Crystal  Space group  System  measured  Method  Remark  Result
CMoW  I-4m2  -  -  PET-MAD-S 1.6 (machine-learned potential)  -  volume per atom 12 Å³/atom
AgBaCl6La  P3  -  -  r2SCAN+rVV10  without LO-TO splitting  highest Γ-point phonon frequency 235 cm-1
Ac3SbSe3  R3c  -  -  HSEsol  -  theoretical energy gap 1.2 eV
antifluorite Na2Se  -  +1.5% uniaxial strain along [001]  -  GW (G0W0 from PBE)  -  theoretical energy gap 3.6 eV
C3Si5  P-4m2  -  -  PBEsol  without LO-TO splitting  highest Γ-point phonon frequency 773 cm-1
In5S8Tl  C2/m  -  -  r²SCAN  -  first-step mass loss due to S release 3.1 %
Ge2SSe  Pmc21  ultrathin sheet, 3 layers  -  LDA  doubtful: it includes the strain energy of another functional's geometry  cleavage energy 0.5 J/m²
CuOSSr  Pmmm  -  -  PBE  -  density ρ 4.476 g/cc; mean nearest-neighbour distance 2.351 Å; lattice constant a 3.897 Å; unit cell dimension b 4.295 Å; length of lattice vector c 4.415 Å; mean Sr-site bond distance (CN = 8) 2.922 Å
S4SnTl2Zr  C2/c  -  -  r2SCAN+rVV10  -  first-step mass loss due to S release 4.3 %
orthorhombic perovskite AlO3Sc  -  -  -  DD-RSH-CAM  -  theoretical bandgap difference (lowest direct − fundamental, DD-RSH-CAM) 0.18 eV
Nb2O5  P21/m  -  Nb2O5 (phase not stated): band gap = 3.49 eV  PBE0@PBE  -  theoretical energy gap 5.3 eV
C15 LaRh2  Fd-3m  -  -  PBE  -  average DOS within approximately ±0.2 eV of the Fermi level 0.471 states/eV per atom